Calculated properties

* NaPtCl5 (C2/c): r2SCAN+rVV10 hull distance 59 meV per atom, cohesive energy 3.03 eV/atom, theoretical density 4.03 g/cm³, formation enthalpy with spin-orbit coupling -1.067 eV/atom